Calculated properties

## cubic LaAcAl2O6 [Fm-3m]
r2SCAN meta-GGA results
Wulff-averaged surface energy: 1.56 J/m²
area fraction of the dominant facet family in the Wulff shape: 64 %
flatness of the minimum-surface-energy crystal shape: 1
equilibrium crystal shape (ECS) elongation: 1
Wulff crystal sphericity: 0.97
nanoparticle formation energy (size 5 nm): -3.465 eV atom⁻¹

## monoclinic La3Li2Ga2 [C2/m], in the La3Cu2Ga2 lattice
r2SCAN meta-GGA results
average distance from each atom to its closest neighbor: 2.726 Å
average Li-site bond length (3 nearest neighbors): 2.596 Å

## trigonal Ba5Ta4O15 [P-3m1], (10-10) slab, terminated by half a layer of O over Ba2TaO2
r2SCAN meta-GGA results
occupied surface-state energy referenced to the valence band top: 0.13 eV
average surface stress (fxx + fyy)/2 (positive in tension): -0.3 N/m

## YSc4 [I4/mmm]
r2SCAN meta-GGA results
dNN(Sc–Sc): 3.23 Å
dNN(Y–Y): 3.44 Å

## orthorhombic Y4N2S3 [Pnnm], interstitial Y (Y_i), at the chemical potential limit most favorable to the defect
r²SCAN with HSE06 band edges results
remark: further charges may be stable
energy of defect formation with the Fermi level at the gap centre: 1.87 eV

## C2HO2Cl3 [P21/c]
r²SCAN+rVV10 results
E above hull: 101 meV atom⁻¹
cohesion energy: 4.10 eV atom⁻¹
D_calc: 1.98 g/cm³

## monoclinic Ba3HfZr2As6 [C2/m]
DFT-LDA results
electronic DOS in a window of about ±0.4 eV centered on the Fermi energy: 0.233 states/eV per atom

## tetragonal W8Mn [I4/mmm]
r2SCAN meta-GGA results
density of states at the Fermi level: 0.51 per eV per atom